formula	theory	remark	hole barrier [eV]
a-PrYO₃/GaN heterojunction	r2SCAN with hybrid band edges	a learned potential made the glass; 4f levels left out	0.474
AlSi₃/a-HfO₂ stack	r2SCAN with HSE06 band edges	a learned potential made the glass; doubtful	4.437